Simulation summary

P2TeSe6 (space group R3) was studied in r2SCAN+rVV10 shifted to the HSE06 gap, where its computed absorption onset energy minus bandgap equals 0.17 eV, its absorption threshold for vertical transitions at α = 10 μm⁻¹ equals 2.06 eV, its linear absorption coefficient (direct transitions, 589 nm) equals 20 per μm and its photovoltaic efficiency limit of a 0.5 μm film from direct optical transitions equals 20.2 %. Sr3PbSe4 (space group Pmmm) was studied in r2SCAN+rVV10 shifted to the HSE06 gap, where its computed absorption onset energy minus bandgap equals 0.12 eV, its absorption threshold for vertical transitions at α = 10 μm⁻¹ equals 2.67 eV, its linear absorption coefficient (direct transitions, 589 nm) equals 0.00 per μm and its photovoltaic efficiency limit of a 0.5 μm film from direct optical transitions equals 9.7 %. BiFe(AsO4)2 (space group I-4m2) was studied in r2SCAN+U shifted to the HSE06 gap, where its computed absorption onset energy minus bandgap equals 0.26 eV, its absorption threshold for vertical transitions at α = 10 μm⁻¹ equals 3.35 eV, its linear absorption coefficient (direct transitions, 589 nm) equals 2.4 per μm and its photovoltaic efficiency limit of a 0.5 μm film from direct optical transitions equals 20.4 %. Cs3WCl2F6 (space group C2/m) was studied in r2SCAN+U shifted to the HSE06 gap, where its computed absorption onset energy minus bandgap equals 2.96 eV, its absorption threshold for vertical transitions at α = 10 μm⁻¹ equals 6.36 eV, its linear absorption coefficient (direct transitions, 589 nm) equals 0.00 per μm and its photovoltaic efficiency limit of a 0.5 μm film from direct optical transitions equals 0.6 %.